DFT results

ruthenium chromium antimonide Ru2CrSb (space group Fm-3m) / DFT-r2SCAN / volume 14.9 Å³ per atom
zirconium niobium manganese silicide ZrNb3Mn6Si2 (space group P3m1), double counting: fixed, bands: r2scan, kelvin: 600 / r2SCAN+DMFT at 600 K with a fixed double counting / magnetic ions' share of the states at the poorer edge of the gap by DMFT, taken as 0 if there is no gap or a wide band sets it 0.00 %
FeAl6(001)/NaN3(11-20) Schottky contact / r2SCAN+rVV10 with HSE06 band edges (remark: this method failed a lab check: a barrier's change between two metals on one substrate) / electron barrier 1.93 eV / hole barrier 3.31 eV
lanthanum zinc germanide La3Zn3Ge (space group Imm2) / DFT-r2SCAN / plasma frequency 2.21 eV / rms Fermi velocity 2.51 ×10⁵ m/s / resistivity times mean free path 27.7 ×10⁻¹⁶ Ω m² / lowest plasma frequency 0.80 eV / highest plasma frequency 2.71 eV / resistivity times mean free path along best axis 18.2 ×10⁻¹⁶ Ω m²
Zr6CuZn intermetallic (space group Pm-3) / DFT-r2SCAN / states at the Fermi level 1.06 per eV per atom
strontium zinc palladium oxide Sr3ZnPdO6 (space group R-3c), O_i defect / DFT-HSE06 / transition level above valence band (+1/0) 0.62 eV / transition level below conduction band (+1/0) 3.20 eV / transition level above valence band (0/-2) 2.72 eV / transition level below conduction band (0/-2) 1.11 eV
PdO2F (space group C222_1) / DFT-PBEsol / bulk modulus 76 GPa
Cd4HgS2Se3 (space group R3m) / r2SCAN+rVV10 / formation energy -0.66 eV per atom
CsMo3Se3 (space group P63/m), electrons / HSE06 + SOC / Seebeck coefficient at 900 K (doping 1e+18 per cm³) -4 μV/K / Seebeck coefficient at 900 K (doping 1e+19 per cm³) -4 μV/K / Seebeck coefficient at 900 K (doping 1e+20 per cm³) -1 μV/K / Seebeck coefficient at 900 K (doping 1e+21 per cm³) -35 μV/K
potassium zinc scandium fluoride K2Zn3ScF12 (space group R-3m) / DFT-r2SCAN / formation energy -2.93 eV per atom
sodalite-type Sr4Al6WO16 (space group I-43m) / DFT-r2SCAN / powder d 0.18 pm/V / largest d with pump and harmonic polarised alike 0.25 pm/V / refractive index 1.614 / Miller ratio 0.044 pm/V
Ba2SeF2 (space group I4/mmm) / r2SCAN+rVV10 / highest phonon frequency 362 cm-1 / highest longitudinal phonon frequency at gamma 362 cm-1 / mean phonon frequency 156 cm-1 / Debye temperature of the mean phonon frequency 299 K / widest phonon gap 29 cm-1 / zero point energy 29.0 meV/atom
yttrium scandium indium sulfide Y2ScInS6 (space group R3), absolute temperature 300 K / DFT-r2SCAN / lattice thermal conductivity within one 100 nm grain (a) 1.6 W/(m K) / lattice thermal conductivity within one 100 nm grain (b) 1.6 W/(m K) / lattice thermal conductivity within one 100 nm grain (c) 1.7 W/(m K)
Sc8C3N (space group R-3m) / DFT-r2SCAN / electrons outside the atoms per formula unit 2.49
lithium platinum phosphide Li2PtP (space group R3m) / DFT-r2SCAN / electrons per atom (filled shells, Pt 5d) 9.1 / band centre from the Fermi level (filled shells, Pt 5d) -3.66 eV / electrons per atom (filled shells, P 3p) 4.1 / band centre from the Fermi level (filled shells, P 3p) -3.85 eV
Y6In2BO (space group Fm-3m) / DFT-r2SCAN / field gradient Vzz (Y) -13.3 ×10²¹ V/m² / field gradient's asymmetry (Y) 0.00 / field gradient Vzz (In) 0.00 ×10²¹ V/m² / field gradient Vzz (B) 0.00 ×10²¹ V/m² / field gradient Vzz (O) 0.00 ×10²¹ V/m²
KIBr4 (space group I4/mcm) / r2SCAN+rVV10 / quadrupole coupling size (I) 2706 MHz / highest NQR line (I) 812 MHz / field gradient Vzz (Br) 52.2 ×10²¹ V/m² / field gradient's asymmetry (Br) 0.05 / quadrupole coupling size (Br) 390 MHz / highest NQR line (Br) 195 MHz
tin selenohypodiphosphate (Sn2P2Se6) (space group P2_1/c), Br_Se defect, crystallographic site 4e, x/a = 0.1, y/b = 0.19, z/c = 0.94 / DD-RSH-CAM / transition level above valence band (+1/-1) 1.12 eV / transition level below conduction band (+1/-1) 0.61 eV
MgCd4Te5 (space group R3m), Li on Cd's site, site 3a at 0 0 0.4, in the growth that favours it most / r2SCAN+rVV10 with HSE06 band edges (remark: further charges may be stable) / formation energy with Fermi level at valence band top (charge +1) 1.39 eV / formation energy with Fermi level at valence band top (charge -1) 1.10 eV
a-Al2O3 with a crystalline ScZrC2 metal gate / DFT-r2SCAN (remark: a learned potential made the glass) / work function of the parted electrode 4.277 eV / unrelaxed work of separation 3.759 J/m²
β-strontium cyanamide (space group R-3m), Li_i defect, optimal growth conditions for forming the defect / r2SCAN with HSE06 band edges (remark: further charges may be stable) / formation energy with Fermi level in mid gap -0.39 eV
lanthanum silver oxide LaAgO2 (space group P6_3/mmc) / DFT-HSE06 / computed smallest direct gap 4.351 eV
barium tin niobium oxide Ba6SnNb4O18 (space group R-3m), K_Ba defect, 6c position, (x, y, z) = (0, 0, 0.36), growth chemical potentials minimizing the defect's E_form / r2SCAN with HSE06 band edges (remark: further charges may be stable) / formation energy with Fermi level in mid gap -0.08 eV
AgBiSnS4 (space group Imma) / r2SCAN+rVV10 / hole mass (along c) 0.68 m_e / hole mass (along b) 2.1 m_e / hole mass (along a) 4.2 m_e